Formula, Symmetry, Case, Method, Remark, Result
a-Si₂₅As₃₂Te₄₃, -, -, r²SCAN with HSE06's shift, "a learned potential made the glass; this method failed a lab check: Tauc gap, between like materials", calculated Tauc gap 0.914 eV
monoclinic Ta₃Te₅, C2/m, -, r2SCAN, -, net magnetic moment μ 0.0 μB/atom
monoclinic ordered Sr₀.₇₅Ca₀.₂₅SnO₃, Pm, -, HSE06, -, E_f -2.3 eV/atom
Gd2Hf2O7, Fd-3m, -, "HSE06, on the structure from r²SCAN", -, optical permittivity ε_opt 4.06
monoclinic ordered Hf₀.₅Ti₀.₅S₃, Pm, -, r²SCAN+rVV10, -, calculated band gap Eg 0.8 eV
orthorhombic AsMgPSi, I2₁2₁2₁, temperature: 600 K, r2SCAN, -, lattice thermal conductivity κL of an individual 100 nm crystallite along the a axis 4.3 W m-1 K-1; lattice thermal conductivity along the b axis within a single 100 nm grain 4.7 W m-1 K-1; c-axis lattice thermal conductivity of a single 100 nm grain 3.8 W m-1 K-1
millerite (NiS), R3m, "(10-11) slab, terminated by S over Ni", r2SCAN, -, WF 5.1 eV
Fe2Pd5Pt2, C2/m, -, r2SCAN, -, shear modulus G 67.1 GPa; Young's modulus 181 GPa; Poisson ratio 0.35; density 13.1 g/cm3; incompressibility K 199 GPa; universal elastic anisotropy (AU) 1.2
UCl2F2, C2/m, -, r²SCAN+rVV10, -, E above hull 66 meV per atom; cohesive energy per atom 5.13 eV/atom; density 5.26 g/cm3; ΔHf (incl. SOC) -3.049 eV/atom
monoclinic Ca₃NiPd, P2₁/m, -, r2SCAN, -, C11 66.1 GPa; C12 33.0 GPa; C13 27.0 GPa; C22 72.2 GPa; C23 38.7 GPa; C33 53.2 GPa
cubic GaNbPt, F-43m, CB electrons, HSE06+SOC, -, maximum PF/τ at room temperature 7.7 ×10¹⁰ W/(m K² s); maximum PF/τ at 600 K 20 ×10¹⁰ W/(m K² s); maximum PF/τ at 900 K 45 ×10¹⁰ W/(m K² s)
monoclinic AuBiIn, C2/m, -, r²SCAN+rVV10, -, density of electronic states at εF 0.34 per eV per atom